Computed values

Crystal	Symmetry	Method	Result
Sc3MgAg2	P4/mmm	r²SCAN	principal component of the electric field gradient at the magnesium site 0.11 ×10²¹ V/m²; magnesium electric field gradient (EFG) asymmetry parameter 0.00; absolute value of eQV_zz/h at the magnesium nucleus 0.521 MHz; highest NQR transition frequency for Mg 0.156 MHz; principal component of the electric field gradient at the silver site -1.22 ×10²¹ V/m²; silver electric field gradient (EFG) asymmetry parameter 0.00
NaZnMoO4(OH)	Pnma, orthorhombic	r²SCAN	principal component of the electric field gradient at the hydrogen site 3.66 ×10²¹ V/m²; hydrogen electric field gradient (EFG) asymmetry parameter 0.04; absolute value of eQV_zz/h at the hydrogen nucleus 0.253 MHz; highest NQR transition frequency for H 0.192 MHz
Sr3CuGa3	C2/m	r²SCAN	principal component of the electric field gradient at the copper site 3.00 ×10²¹ V/m²; copper electric field gradient (EFG) asymmetry parameter 0.32; absolute value of eQV_zz/h at the copper nucleus 16.0 MHz; highest NQR transition frequency for Cu 8.12 MHz
La3P2Se	P-3m1	r2SCAN+rVV10	principal component of the electric field gradient at the phosphorus site 0.54 ×10²¹ V/m²; phosphorus electric field gradient (EFG) asymmetry parameter 0.00; principal component of the electric field gradient at the selenium site -1.12 ×10²¹ V/m²; selenium electric field gradient (EFG) asymmetry parameter 0.00
Ba2PdS3	Immm, orthorhombic	r2SCAN+rVV10	principal component of the electric field gradient at the barium site -4.11 ×10²¹ V/m²; barium electric field gradient (EFG) asymmetry parameter 0.86; absolute value of eQV_zz/h at the barium nucleus 23.5 MHz; highest NQR transition frequency for Ba 13.1 MHz
La6MgCo3	Cmc2_1, orthorhombic	r²SCAN	principal component of the electric field gradient at the magnesium site -1.62 ×10²¹ V/m²; magnesium electric field gradient (EFG) asymmetry parameter 0.05; absolute value of eQV_zz/h at the magnesium nucleus 7.78 MHz; highest NQR transition frequency for Mg 2.33 MHz
Ta6VW5	Immm, orthorhombic	r²SCAN	principal component of the electric field gradient at the vanadium site 0.33 ×10²¹ V/m²; vanadium electric field gradient (EFG) asymmetry parameter 0.59; absolute value of eQV_zz/h at the vanadium nucleus 0.413 MHz; highest NQR transition frequency for V 0.085 MHz
RhAuBi4	P4/mmm, tetragonal	r2SCAN+rVV10	principal component of the electric field gradient at the rhodium site -1.17 ×10²¹ V/m²; rhodium electric field gradient (EFG) asymmetry parameter 0.00; principal component of the electric field gradient at the bismuth site 22.1 ×10²¹ V/m²; bismuth electric field gradient (EFG) asymmetry parameter 0.70; absolute value of eQV_zz/h at the bismuth nucleus 225 MHz; highest NQR transition frequency for Bi 36.0 MHz